Computed values

PdAg5Zn6 (Immm) by r2SCAN -> field gradient Vzz (Pd) 0.74 ×10²¹ V/m², field gradient's asymmetry (Pd) 0.96, quadrupole coupling size (Pd) 11.8 MHz, highest NQR line (Pd) 3.15 MHz
Hf2Cu2Zn15 (R-3m) by r2SCAN -> field gradient Vzz (Cu) -2.24 ×10²¹ V/m², field gradient's asymmetry (Cu) 0.00, quadrupole coupling size (Cu) 11.9 MHz, highest NQR line (Cu) 5.95 MHz
Ag2Te2O5 (Ima2) by r2SCAN+rVV10 -> field gradient Vzz (Ag) -13.6 ×10²¹ V/m², field gradient's asymmetry (Ag) 0.26
Hf5Ru4Zn (P4/mmm, #123) by r2SCAN -> field gradient Vzz (Zn) 3.37 ×10²¹ V/m², field gradient's asymmetry (Zn) 0.00, quadrupole coupling size (Zn) 9.94 MHz, highest NQR line (Zn) 2.98 MHz
Y2CoGe3 (Cm, #8) by r2SCAN -> field gradient Vzz (Co) -3.17 ×10²¹ V/m², field gradient's asymmetry (Co) 0.91, quadrupole coupling size (Co) 32.2 MHz, highest NQR line (Co) 6.29 MHz
C13H9ClFNO (Cc, #9) by r2SCAN+rVV10 -> field gradient Vzz (F) 27.4 ×10²¹ V/m², field gradient's asymmetry (F) 0.20
Cu2SiS3 (Cmc21, #36) by r2SCAN -> field gradient Vzz (Cu) 2.85 ×10²¹ V/m², field gradient's asymmetry (Cu) 0.17, quadrupole coupling size (Cu) 15.2 MHz, highest NQR line (Cu) 7.63 MHz, field gradient Vzz (Si) -3.46 ×10²¹ V/m², field gradient's asymmetry (Si) 0.69
LuSBr (Pmmn) by r2SCAN+rVV10 -> field gradient Vzz (Lu) -2.29 ×10²¹ V/m², field gradient's asymmetry (Lu) 0.52, quadrupole coupling size (Lu) 193 MHz, highest NQR line (Lu) 40.3 MHz, field gradient Vzz (S) 1.00 ×10²¹ V/m², field gradient's asymmetry (S) 0.61